Simulation summary

PBE+U predicts that EuCu5InAl6 (Imm2, no. 44) has a net magnetic moment of 0.00 μB/formula unit.
DFT-LDA predicts that TiVS2Se2 (P2/m, no. 10) has a net magnetic moment of 0.00 μB/formula unit.
r2SCAN+rVV10 predicts that YBi4Te7 (P-3m1, no. 164) has a net magnetic moment of 0.00 μB/formula unit.
PBE+U gives MnZn3Cr8O16 (C222, no. 21) (remark: another spin order may be lower) a net magnetic moment of 5.01 μB/formula unit.
r²SCAN predicts that MoCr2 (Cmcm) has a net magnetic moment of 0.00 μB/formula unit.
HSE gives MgZnO2 (Pna21, no. 33) a net magnetic moment of 0.00 μB/formula unit.
SCAN predicts that Mo4GeSn3 (P-43m, no. 215) (remark: another spin order may be lower) has a net magnetic moment of 8.17 μB/formula unit.
r2SCAN+rVV10 predicts that CdCl2-type cadmium bromide has a net magnetic moment of 0.00 μB/formula unit.
r2SCAN+U predicts that FeMoO4(OH) (C2/c) has a net magnetic moment of 0.00 μB/formula unit.
r2SCAN+rVV10 gives Cu6As4S9 (P21, no. 4) a net magnetic moment of 0.00 μB/formula unit.
PBEsol+U gives Ho2SbO2 (I4/mmm, no. 139) (remark: other calculations of this phase find no net moment) a net magnetic moment of 8.00 μB/formula unit.
r²SCAN predicts that Ca4Pd7Ge6 (Im-3m) has a net magnetic moment of 0.00 μB/formula unit.
GGA-PBEsol predicts that Cu5SbAsO10 (P1, no. 1) (remark: another spin order may be lower) has a net magnetic moment of 2.99 μB/formula unit.
r2SCAN+U predicts that KTiF3 (C2/m, no. 12) has a net magnetic moment of 0.00 μB/formula unit.
PBE+U gives EuLaZn5Sn (Cmcm, no. 63) a net magnetic moment of 0.00 μB/formula unit.
r2SCAN+rVV10 predicts that YBiTe3 (R3m, no. 160) has a net magnetic moment of 0.00 μB/formula unit.
r²SCAN predicts that VMnRu (I4mm, no. 107) has a net magnetic moment of 0.00 μB/formula unit.
r²SCAN predicts that Ag2IrWO6 (P-1) has a net magnetic moment of 0.00 μB/formula unit.
r²SCAN predicts that Sc2FeCoRu2Sb2 (P-4m2) has a net magnetic moment of 0.00 μB/formula unit.
r2SCAN+rVV10 predicts that CsKSr2Cl6 (R3, no. 146) has a net magnetic moment of 0.00 μB/formula unit.
HSE predicts that RuTiAl (I4mm, no. 107) (remark: another spin order may be lower) has a net magnetic moment of 1.00 μB/formula unit.
GGA-PBE predicts that CoVAsO6 (Cc, no. 9) (remark: another spin order may be lower) has a net magnetic moment of 3.00 μB/formula unit.
r²SCAN predicts that V6AlSb (Amm2, no. 38) has a net magnetic moment of 0.87 μB/formula unit.
r²SCAN gives ScZrNi (Fmmm) a net magnetic moment of 0.00 μB/formula unit.
r2SCAN+rVV10 gives EuZnIn12Se7S7 (P1, no. 1) (remark: the magnetic order is undecided) a net magnetic moment of 7.0 μB/formula unit.
r²SCAN gives Zr6Co22Al (Fm-3m, no. 225) a net magnetic moment of 30.23 μB/formula unit.
r2SCAN+rVV10 predicts that BaCu2P4 (I4/mmm, no. 139) has a net magnetic moment of 0.00 μB/formula unit.
optB88-vdW predicts that tetragonal double perovskite Sr2IrCoO6 has a net magnetic moment of 5.54 μB/formula unit.
r²SCAN predicts that LiSnRuO4 (Imma) has a net magnetic moment of 0.25 μB/formula unit.
GGA-PBE predicts that Sc2NiRh (Fm-3m, no. 225) has a net magnetic moment of 0.00 μB/formula unit.
HSE gives Pb2VO4 (I4/mmm, no. 139) (remark: other calculations of this phase find no net moment) a net magnetic moment of 1.00 μB/formula unit.
GGA-PBE gives SrGa2Se4 (Cccm) a net magnetic moment of 0.00 μB/formula unit.